Q: What does r2SCAN+rVV10 give for Ag2SnSe2S (Cmc21)?
A: The net moment is 0.00 μB/formula unit.

Q: What does PBEsol+D3(BJ) give for Pu₂Rh₂In (P4/mbm)?
A: The net moment is 9.64 μB per formula unit.

Task: estimate the r2SCAN+U+rVV10 result for Cu(BF₄)F (P2₁2₁2₁).
Answer: total spin moment 0.00 μB/formula unit

Q: What does r2SCAN meta-GGA give for Mn₃Fe (P4/mmm)?
A: The net magnetic moment is 5.0 μB/formula unit.

Task: estimate the BEEF-vdW result for FeNi₇ (Fm3̄m).
Answer: magnetic moment 7.08 μB per formula unit

Task: estimate the r2SCAN meta-GGA result for Mn₂Ru₂Al (I4/mmm).
Answer: total magnetic moment 0.00 μB per formula unit

Task: estimate the LAK result for CaFeBi₂O₆ (R3) (remark: other calculations of this phase find no net moment).
Answer: total spin moment 2.0 μB/formula unit

Q: What does HSE06+D3 give for Cs2MgGeTe4 (I-42m)?
A: The net moment is 0.00 μB per formula unit.

Task: estimate the r2SCAN+rVV10 result for antifluorite Ag2Te (Fm-3m).
Answer: magnetic moment 0.00 μB per formula unit

Q: What does r2SCAN meta-GGA give for ScF3 (Pnna)?
A: The total magnetic moment is 0.00 μB per formula unit.

Q: What does DFT-LDA give for CoNi₂Cu (I4/mmm) (remark: another spin order may be lower)?
A: The magnetic moment is 2.61 μB/formula unit.

Q: What does r2SCAN meta-GGA give for Al₂ZrO₅ (P1̄)?
A: The net magnetic moment per formula unit is 0.00 μB.